| Formula | Symmetry | Method | Remark | Result |
|---|---|---|---|---|
| Pu₂AgK₃O₉ | P3̄m1, No. 164 | r²SCAN+U | - | mean Bader charge (K) 0.87 e; mean Bader charge (Ag) 0.93 e; mean Bader charge (Pu) 2.70 e; mean Bader charge (O) -0.99 e |
| Zr₆₀Ta₁₄B₂₆ glass (at.%) | - | r2SCAN | a learned potential made the glass | density 7.596 g/cm³; mean coordination 11.637; mean bond length 2.937 Å; formation energy -0.138 eV/atom |